Simulation summary

When KCaBr3 (Cmcm) is calculated with optB88-vdW (remark: doubtful: it includes the strain energy of another functional's geometry), the ΔEf is -2.31 eV per atom.
We ran r2SCAN on Y2V4Al3N3 (C2/c) and found that its electric field gradient Vzz at Y is 2.08 ×10²¹ V/m² and its Y quadrupolar asymmetry parameter ηQ is 0.58.
When CoIr (C2/m) is calculated with r2SCAN, the Co 3d contribution to N(EF) in states per eV per Co atom is 1.17 and the Ir 5d contribution to N(EF) in states per eV per Ir atom is 0.71.
When GaRhSe3 (Pnma) is calculated with r²SCAN+rVV10, the Ga 4s electron count per atom (filled states) is 1.1, the mean energy of the filled gallium 4s states measured from the valence band edge is -7.14 eV, the Ga 4p electron count per atom (filled states) is 1.7, the Rh 4d electron count per atom (filled states) is 8.0, the mean energy of the filled rhodium 4d states measured from the valence band edge is -2.25 eV and the Se 4p electron count per atom (filled states) is 4.3.
When BaCo(SO4)2 (C2/m) is calculated with r²SCAN+U, the ΔEf is -2.03 eV per atom.
We ran r2SCAN on GeNb2O6 (C2/c) and found that its hydrostatic pressure coefficient of the energy gap is -12.2 meV/GPa, its calculated change in band gap per unit volumetric strain is 1.33 eV, its calculated rate of change of the minimum vertical gap with the natural logarithm of volume is 1.26 eV and its inverse volume compressibility is 108 GPa.
We ran r2SCAN on MgPt6Zn8 (R-3) and found that its density of states at the Fermi level is 0.35 per eV per atom.
When CaAg2In5 (Immm) is calculated with r2SCAN, the Bader volume averaged over Ca sites is 17.2 Å3, the Bader volume averaged over Ag sites is 25.2 Å3 and the Bader volume averaged over In sites is 25.6 Å3.
When spinel ZnIn2O4 (Fd-3m) is calculated with r2SCAN, the single-crystal elastic constant C11 is 224 GPa, the single-crystal elastic constant C12 is 123 GPa and the single-crystal elastic constant C44 is 76.1 GPa.
We ran r²SCAN + SOC on Co5Pt (Cmmm) and found that its spin magnetisation is 1.64 T.
When MgHg3S3Te (Pmn2_1) is calculated with r2SCAN, the mh* (harmonic average over directions) is 0.234 m_0.
We ran r²SCAN with HSE06 band edges on a Li_Ca center in CaGa2S4 (Fddd) (site 8b, x/a = 0.12, y/b = 0.12, z/c = 0.62) (remark: further charges may be stable) and found that its ZPL position for electron capture by a center of charge 0 is 3.37 eV, its structural relaxation energy after a defect of charge 0 captures an electron is 0.51 eV, its avg. phonon energy (e⁻ capture at q = 0) is 29 meV, its HR factor S, lower limit (e⁻ capture, charge state 0) is 17.9, its classical ΔEb for nonradiative electron capture at charge 0 is 3.99 eV and its luminescence peak if a centre of charge 0 captures an electron radiatively is 2.86 eV.
When a CuV3O8(10-2) slab (P-1) (O-terminated, with O beneath) is calculated with r2SCAN, the V magnetic moment (topmost sites, within atomic spheres) is 0.03 μB and the Cu magnetic moment (topmost sites, within atomic spheres) is 0.41 μB.
We ran strained cells' levels (r²SCAN, without spin-orbit coupling) on zincblende ZnTe and found that its deformation potential constant for holes is 2.3 eV.
We ran r²SCAN+DMFT at 600 K, paramagnetic on SrMnN2 (P21/c) (double counting: following, bands: r2scan, kelvin: 600) and found that its paramagnetic DMFT band gap is 0.0 eV, its long-time μ_loc (DMFT) is 0.77 μB and its DMFT instantaneous local magnetic moment is 2.05 μB.
When K2RuOsP2 (P-4m2) is calculated with r²SCAN+rVV10, the N(EF) with SOC is 0.35 per eV per atom and the atomisation energy per atom including spin-orbit effects is 4.47 eV per atom.
When SrLaON (Pmma) is calculated with r²SCAN shifted to the HSE06 gap, the n(0) is 2.22, the ion-clamped dielectric constant is 4.91, the real part of the complex refractive index at 589 nm is 2.41, the long-wavelength refractive-index anisotropy is 0.302, the birefringence (λ = 589 nm) is 0.451 and the energy at which direct absorption first reaches 1 per micrometre is 2.44 eV.
When Y2PdZn (P4/mmm) is calculated with r2SCAN, the Bader volume averaged over Y sites is 16.5 Å3, the Bader volume averaged over Pd sites is 28.5 Å3 and the Bader volume averaged over Zn sites is 26.4 Å3.
When NaLiCdO2 (C2/m) ((001) in-plane biaxial strain of +2.25%) is calculated with HSE06, the calculated bandgap energy is 2.40 eV.
When NpS2 (P-3m1) is calculated with r²SCAN+rVV10, the maximum local magnetic moment is 2.91 μB and the saturation magnetization is 0.00 T.
We ran r2SCAN on Pt4Cu2Ga (P1) and found that its plasma frequency is 3.29 eV, its RMS Fermi velocity is 3.85 ×10⁵ m/s, its electrical resistivity times electron MFP is 19.9 ×10⁻¹⁶ Ω m², its lowest free-carrier plasma energy is 2.59 eV, its maximum plasma energy ħω_p is 3.89 eV and its ρλ product along the best axis is 16.1 ×10⁻¹⁶ Ω m².
When AgLi2LaBi2 (P-3m1) is calculated with optB88-vdW, the c44 is 19.00 GPa, the Poisson's ratio (Hill) is 0.310, the longitudinal wave velocity of the polycrystalline aggregate is 3.033 km/s, the shear sound speed (polycrystalline) is 1.591 km/s and the θD from the mean sound velocity is 182.6 K.
We ran PBEsol on Heusler HfPd2Sn (Fm-3m) ((001) in-plane biaxial strain of -1.6%) (remark: without LO-TO splitting) and found that its highest phonon wavenumber at q = 0 (without LO–TO splitting) is 149 cm⁻¹.
We ran r2SCAN on cubic perovskite SrTcO3 and found that its net spin moment is 0.00 μB per atom.
We ran r²SCAN+U on Cs2KMnF6 (I4/mmm) and found that its calculated bandgap energy is 1.74 eV.
When Y2Ni3AlGe4 (P-4m2) is calculated with r2SCAN, the density of states at the Fermi level is 0.34 per eV per atom.
We ran r²SCAN+rVV10 on AgPb3Se3Br (Pm-3m) and found that its net spin moment is 0.00 μB per atom.
When the interface of Hg0.0625Zn0.6875Cd0.25Se with Al0.9375Ga0.0625As, (110) orientation, at the in-plane lattice constant of Al0.9375Ga0.0625As is calculated with HSE06 + SOC (remark: this method failed a lab check: barrier for electrons), the CBO (Al0.9375Ga0.0625As − Hg0.0625Zn0.6875Cd0.25Se) is 0.537 eV.
We ran r²SCAN+rVV10 on Fm-3m ThSe(100) on C2/m As2Te3(100) and found that its d_min (film–substrate) is 3.25 Å and its interface dipole Δ is -1.09 eV.
When CaAu4ZnGa2 (R-3m) is calculated with r2SCAN, the bulk modulus B0 is 78 GPa.
When NbIrCuIn (F-43m) is calculated with r2SCAN, the convex hull distance ΔE_hull is 56 meV/atom, the E_coh per atom is 5.23 eV per atom, the mass density is 12.05 g/cm3 and the ΔEf with SOC is -0.267 eV per atom.
We ran r²SCAN+rVV10 on CrSbSe3 (P2_1/m) (remark: may be too low, without LO-TO splitting) and found that its phonon cut-off frequency ν_max is 265 cm⁻¹.